Calculated properties

## intermetallic MnAu<sub>8</sub>Zn<sub>5</sub> (space group I-4)
r2SCAN meta-GGA results
magnitude of the spin contribution to the manganese magnetic moment in the presence of SOC: 4.19 Bohr magnetons